Simulation summary

With r2SCAN meta-GGA, we obtain for aluminum indium vanadium oxide (AlInV<sub>2</sub>O<sub>8</sub>) in C2/m, monoclinic a coefficient of linear expansion at 300 K averaged over the three principal axes of 5.378 ppm/°C, a Grüneisen parameter at 300 K of 0.657, an isobaric heat capacity at 300 K of 211.4 J/(mol K) and an absolute entropy at 298.15 K of 195.4 J/(mol K).
Calculations on CaAg4Au in F-43m with r2SCAN meta-GGA yield a formation energy relative to the convex hull of 73 meV atom⁻¹, a crystal binding energy relative to isolated atoms of 3.05 eV per atom, a density of states at the Fermi energy of 0.36 per eV per atom, a Sommerfeld constant without mass enhancement of 5.10 mJ/(mol K²), a ρ of 9.41 g/cc and a formation energy with SOC of -0.212 eV per atom.